DFT results

When Ti3N (R-3c) is calculated with PBEsol+U, the unit cell volume (hexagonal axes, 24 atoms) is 343.8 Å³.

We ran r2SCAN on GaCl2 (Pnna) and found that its unit-cell volume (24 atoms) is 665.5 Å³ and its volume per atom is 27.73 Å³.